Calculations on ZnSnF6 (R-3) with r²SCAN yield a total spin moment of 0.00 μB per formula unit.
Calculations on Y3Mg50Zr (P3m1) with r²SCAN (remark: the magnetic order is undecided) yield a total spin moment of 0.00 μB per formula unit.
Calculations on NiAs-type IrSn with r²SCAN yield a total spin moment per formula unit of 0.00 μB.
With GGA-PBE, we obtain for KPt2 (P6/mmm) a total spin moment of 0.84 μB/formula unit.
Calculations on Ba3P (Cmcm) with r²SCAN+rVV10 yield a total spin moment per formula unit of 0.00 μB.
Calculations on BaSrY2Pd4 (Pmm2) with r²SCAN yield a net magnetic moment of 0.00 μB per formula unit.
With r²SCAN, we obtain for Co2SeS3 (P2_12_12_1) a total magnetic moment of 2.00 μB per formula unit.
Calculations on GeO2 (I-43m) with r²SCAN yield a net magnetic moment of 0.00 μB/formula unit.
With r²SCAN+rVV10, we obtain for TlMgCl3 (Pm-3m) a net magnetic moment per f.u. of 0.00 μB.
With r²SCAN, we obtain for Np2NiC2 (I4/mmm) a total magnetic moment of 5.97 μB per formula unit.
Calculations on Ag2Mg7SnTe10 (P2) with r²SCAN+rVV10 yield a total spin moment per formula unit of 0.00 μB.
With HISS, we obtain for CrTe2I (C2/m) (remark: other calculations of this phase find no net moment) a total magnetic moment of 3.0 μB per formula unit.